Calculated properties

Crystal	Space group	Functional	Result
AgCuZnGeTe₄	I-4, no. 82	PET-OMAD-S (machine-learned potential)	volume of the unit cell (Z = 2) 452.9 Å³
RbAgPu₂S₄	Cmcm, no. 63	r2SCAN+rVV10	volume of the unit cell 811.2 Å³; number of formula units Z 4; volume per atom 25.35 Å³
K₃PdP₂I	Cmmm, no. 65	r2SCAN+rVV10	volume of the unit cell (Z = 4) 835.8 Å³
BeCdHgS₃	Cm, no. 8	PET-MAD-S 1.6 (machine-learned potential)	volume of the unit cell (12 atoms) 254.6 Å³; volume per atom 21.22 Å³
Li₃V₅O₁₀	P1, no. 1	r2SCAN+U	volume of the unit cell 179.1 Å³; number of atoms in the cell 18; volume per atom 9.950 Å³
ZnSiAsSb	R3m	GGA-PBE	volume of the unit cell (hexagonal axes) 311.5 Å³; number of formula units Z 3
TaWN	P4/nmm, no. 129	r²SCAN	volume of the unit cell 74.53 Å³; number of atoms in the cell 6; volume per atom 12.42 Å³
Ge₃Zr₂TiO₉	Amm2, no. 38	SevenNet-0 (machine-learned potential)	volume of the unit cell 416.6 Å³; number of atoms in the cell 30
FeIrGa	Imm2, no. 44	r2SCAN+rVV10	volume of the unit cell 80.88 Å³; number of atoms in the cell 6
SrPbGeSe₄	Ama2, no. 40	PET-OMat-S (machine-learned potential)	volume of the unit cell (Z = 4) 846.3 Å³
Pt₅Se₉Te	Cm, no. 8	r2SCAN+D3(BJ)	volume of the unit cell 638.2 Å³; number of formula units Z 2; volume per atom 21.27 Å³
V₃O₃(PO₄)₂	P2₁/c, no. 14	r2SCAN+U	volume of the unit cell (Z = 4) 800.0 Å³
KCu₃O₂	P2, no. 3	GGA-PBEsol	volume of the unit cell (Z = 2) 184.9 Å³; volume per atom 15.41 Å³
SiTe₂	I-43m, no. 217	r²SCAN	volume of the unit cell (36 atoms) 1556 Å³
Sc₂Si	I4/mcm, no. 140	r²SCAN	volume of the unit cell (Z = 4) 243.2 Å³; volume per atom 20.27 Å³
EuPdZnAl₂	Fmm2, no. 42	GGA-PBEsol	volume of the unit cell 381.1 Å³; number of atoms in the cell 20